Computed values

Sn3HfO8 (Cmmm) was studied in r2SCAN meta-GGA, where its cell volume (24 atoms) equals 293.6 Å³. Within GAM, CuK₂Rb₃As₂ (R3̄m, no. 166) is found to have a cell volume (hexagonal axes) of 867.8 Å³, a number of atoms in the cell of 24 and a volume per atom of 36.16 Å³. Cs2NaLiSe2 (P-4m2) was studied in PET-OMat-S+D3(BJ) (machine-learned potential), where its cell volume (6 atoms) equals 183.7 Å³. bcc Na was studied in GGA-PBE, where its cell volume equals 74.04 Å³, its number of atoms in the cell equals 2 and its volume per atom equals 37.02 Å³. Within PET-OMat-S (machine-learned potential), Al₆CuRu₅ (Cmmm, no. 65) is found to have a cell volume (24 atoms) of 324.3 Å³. Zn₅SSe₂Te₂ (R3m, no. 160) was studied in Stillinger-Weber (force field), where its cell volume (hexagonal axes, 30 atoms) equals 737.5 Å³. ScTh₂ (I4/mmm, no. 139) was studied in r2SCAN meta-GGA, where its cell volume equals 179.8 Å³ and its number of formula units Z equals 2. Within r2SCAN meta-GGA, Al₂Co₃Ge₄ (P3̄m1, no. 164) is found to have a cell volume of 130.3 Å³ and a number of atoms in the cell of 9.